Compound & Space group & Method & Unit cell volume (20 atoms) [Å³] & Volume per atom [Å³] \\
\hline
Ag5Sb2Ni3O10 & P-1 & PBE+U & 263.4 & 13.17 \\